DFT results

r2SCAN run on N4Ti3Zr (space group Pmmm) finished: cell volume V = 81.91 Å³, number of formula units Z = 1, volume per atom = 10.24 Å³